Formula; Space group; Case; Method; Remark; Result
TbAg2Si2(100); I4/mmm, No. 139; 4.1 Å thin film; hybrid DFT (HSE06); -; net moment 1.21 μB per atom
C7H7NO3S; P-1, No. 2; -; r2SCAN+rVV10; -; "electron mass (at 11° from [101]) 2.1 m_e; electron mass (at 7° from [10−1]) 6.1 m_e; electron mass (at 6° from the normal to the ac plane) 23 m_e"
TcO3F; P21/c; -; r2SCAN+rVV10; -; "highest phonon frequency 1028 cm-1; highest longitudinal phonon frequency at gamma 1028 cm-1; mean phonon frequency 404 cm-1; Debye temperature of the mean phonon frequency 775 K; widest phonon gap 324 cm-1; zero point energy 75.1 meV/atom"
BaAg3Ga2; C2/m, No. 12; -; DFT (r2SCAN); -; "width of hyperbolic range 0.00 eV; mean interband ε2 from 800 to 2500 nm 44"
VRh4Pt4; I4/mmm, No. 139; -; DFT (r2SCAN); -; "interband ε2 (3 eV) 16; interband ε2 (5 eV) 5.5"
CuWMoO7; P-1, No. 2; -; HSE06, on the structure from r2SCAN; -; electronic permittivity 4.77
TaFeGe(11-20); P6_3mc, No. 186; 8.1 Å thin film; DFT (r2SCAN); -; "density of states within about 0.2 eV of the Fermi level 0.536 states/eV per atom; spin polarisation near the Fermi level -11.35 %; largest spin moment on one atom 2.950 μB"
Hf4NbN5; I4/m, No. 87; -; DFT (r2SCAN); -; "colour CIELAB (L*) 93; colour CIELAB (a*) -1; colour CIELAB (b*) 6; colour CIELAB (C*) 6"
Ca4RhPd2; R-3m, No. 166; -; DFT (r2SCAN); -; "absorption of a small sphere in water (400 to 700 nm) 38 μm²/μm³; absorption of a small sphere in water (700 to 1350 nm) 5.3 μm²/μm³"
Ga2AlN3(100); I-4m2, No. 119; -; DFT (r2SCAN); -; surface energy 2.19 J/m²
Y2Ir2O7; Fd-3m, No. 227; -; DFT (r2SCAN); -; "shear modulus 94 GPa; Young's modulus 247 GPa"
SrGd2O4(001)/Sr3GeO(100); -; -; r2SCAN+rVV10; -; "work of separation 0.755 J/m²; shortest distance across 2.36 Å; interface dipole -0.296 eV"
Ti3Ru2Cu; P4/mmm, No. 123; +2.4% strain applied along the [001] axis; DFT-PBEsol; -; "density of states within about 0.2 eV of the Fermi level 0.697 states/eV per atom; energy relative to the unstrained cell 3.727 meV/atom; uniaxial stress, positive in tension 3.880 GPa"
LaTiNO2; I2_12_12_1, No. 24; -; hybrid DFT (HSE06); -; volume 12.1 Å³ per atom
Pr3RuO7; Amm2; -; DFT (r2SCAN); -; "mean Bader basin volume (Pr) 17.0 Å³; mean Bader basin volume (Ru) 9.9 Å³; mean Bader basin volume (O) 13.8 Å³"
HfC(100)/cubic CuI(100), lattice match 2; -; -; r2SCAN+rVV10; this method failed a lab check: work of separation; work of separation 0.879 J/m²